Calculated properties

r²SCAN+rVV10 with the gap of HSE06, with independent particles gives monoclinic CdHgAsP$_{3}$ [C2, No. 5] an extinction coefficient κ of the film at a wavelength of 365 nm of 2.34 and an index of refraction of the film at 365 nm of 3.74.
r²SCAN with the gap of HSE06, with independent particles gives monoclinic TaZr$_{3}$Ca$_{3}$LiO$_{12}$ [P2$_{1}$, No. 4] an extinction coefficient κ of the film at a wavelength of 365 nm of 0.00 and an index of refraction of the film at 365 nm of 2.10.
r²SCAN, with independent particles gives PdSbSe [P213] an extinction coefficient κ of the film at a wavelength of 365 nm of 3.09 and an index of refraction of the film at 365 nm of 2.31.